Simulation summary

Task: estimate the DFT-r2SCAN result for a (001)-oriented tetragonal TiFeN₂ surface (#141) (slab: large).
Answer: adsorption energy of F by r2SCAN -1.45 eV